Calculated properties

At the DFT-PBEsol level, cubic rubidium osmium bromide Rb2OsBr6 (No. 225) (remark: another spin order may be lower) shows a magnetic moment of 2.00 μB per formula unit. At the HSEsol level, tetragonal cesium sodium rhodium chloride Cs2NaRhCl4 (No. 123) shows a total spin moment of 0.00 μB per formula unit. At the DFT-r2SCAN level, monoclinic manganese ruthenium bismuth phosphide MnRuBi3P (No. 6) (remark: not the ground state) shows a net moment of 3.95 μB/formula unit. According to DFT-r2SCAN, monoclinic lanthanum copper oxide La2Cu2O5 (No. 15) has a total magnetic moment per formula unit of 0.00 μB. According to DFT-PBE, Cs2KRhCl6 (Fm-3m) has a total spin moment of 0.00 μB per formula unit. At the DFT-r2SCAN level, orthorhombic La3Ag4Sn4 intermetallic (No. 71) shows a total spin moment of 0.00 μB/formula unit. According to r2SCAN+U, Li8Co3RuO12 (P3m1) has a net magnetic moment of 1.00 μB per formula unit. At the DFT-r2SCAN level, KNb3O8 (Cmcm) shows a total spin moment per formula unit of 0.00 μB.